r²SCAN+rVV10 gives monolayer InSe on Mo(110) (remark: the sheet didn't stay whole) a unrelaxed work of separation of 4.39 J/m², a spacing of 1.96 Å, a work function of the contact of 4.70 eV and a change of vacuum level on adding the sheet of 0.583 eV.

r²SCAN+rVV10 predicts that monolayer MoS2 on Bi(0001) has a unrelaxed work of separation of 0.300 J/m², a spacing of 3.19 Å, a work function of the contact of 4.25 eV and a change of vacuum level on adding the sheet of 0.197 eV.

r²SCAN+rVV10 gives ML PtSe$_2$ supported on Cu$_3$Au (111) a unrelaxed work of separation of 0.926 J/m², a spacing of 2.49 Å, a work function of the contact of 5.20 eV and a change of vacuum level on adding the sheet of -0.361 eV.

r²SCAN+rVV10 predicts that monolayer PdSe2 on Sb(01-12) has a unrelaxed work of separation of 0.358 J/m², a spacing of 3.165 Å, a work function of the contact of 4.251 eV and a change of vacuum level on adding the sheet of 0.275 eV.